Computed values

Q: What does DFT (PBE) give for half-Heusler ZrNiGe?
A: The unit cell volume (12 atoms) is 204.1 Å³.

Task: estimate the r2SCAN meta-GGA result for CaHgO2 (P63/mmc).
Answer: unit cell volume 138.0 Å³, number of formula units Z 2 and volume per atom 17.24 Å³

Q: What does MACE-MPA-0+D3(BJ) (machine-learned potential) give for TlIn₃H₄Te₄ (P1, #1) (remark: doubtful: it relaxed to a cell whose proportions differ from the given one's by over 8%)?
A: The unit cell volume is 372.7 Å³ and the number of atoms in the cell is 12.

Task: estimate the r2SCAN meta-GGA result for ZrAg3 (P4/nmm).
Answer: unit cell volume (8 atoms) 150.2 Å³